a fit to the RPA's screening (on r2SCAN's bands) predicts that CaTiGeO5 [C2/c] has an inverse range of the screening of 1.39 Å⁻¹.